Q: What does rSCAN give for IrSn2 (space group P42/mnm) (remark: doubtful: it includes the strain energy of another functional's geometry)?
A: The energy relative to the Fm-3m structure is 82.42 meV/atom.